When RbCuPuCl5 (C2/c) is calculated with r2SCAN+U, the per-atom electron population of the occupied Rb(4p) states is 6.0, the centre of gravity of the occupied Rb 4p states with respect to the top of the valence band is -10.81 eV, the per-atom electron population of the occupied Cu(3d) states is 9.8, the centre of gravity of the occupied Cu 3d states with respect to the top of the valence band is -0.39 eV, the per-atom electron population of the occupied Pu(6d) states is 1.8 and the per-atom electron population of the occupied Pu(5f) states is 5.3.
We ran r²SCAN on HoO₆ReSr₂ (Fm3̄m) and found that its per-atom electron population of the occupied Ho(5d) states is 1.5, its centre of gravity of the occupied Ho 5d states with respect to the Fermi energy is -5.19 eV, its per-atom electron population of the occupied Re(5d) states is 4.3, its centre of gravity of the occupied Re 5d states with respect to the Fermi energy is -5.25 eV, its per-atom electron population of the occupied O(2p) states is 5.0 and its centre of gravity of the occupied O 2p states with respect to the Fermi energy is -4.66 eV.
We ran r2SCAN+rVV10 on C₈H₄MnO₄ (P2/c) and found that its per-atom electron population of the occupied Mn(3d) states is 5.2, its centre of gravity of the occupied Mn 3d states with respect to the top of the valence band is -1.61 eV, its per-atom electron population of the occupied H(1s) states is 0.7, its centre of gravity of the occupied H 1s states with respect to the top of the valence band is -6.64 eV, its per-atom electron population of the occupied C(2p) states is 2.5 and its centre of gravity of the occupied C 2p states with respect to the top of the valence band is -5.78 eV.
When ordered HgTe₀.₂₅Se₀.₇₅ (Pmn2₁) is calculated with r2SCAN+rVV10, the per-atom electron population of the occupied Hg(5d) states is 10, the centre of gravity of the occupied Hg 5d states with respect to the Fermi energy is -6.81 eV, the per-atom electron population of the occupied Te(5s) states is 1.9, the centre of gravity of the occupied Te 5s states with respect to the Fermi energy is -11.22 eV, the per-atom electron population of the occupied Te(5p) states is 4.8 and the centre of gravity of the occupied Te 5p states with respect to the Fermi energy is -2.31 eV.